Computed values

PBE0 predicts that a missing Hf atom in monoclinic HfO₂ (P2₁/c, No. 14) (remark: the host may rearrange around v_Hf(-1)) has a metastable charge-state transition level (2-/-) referenced to the VBM of 2.49 eV.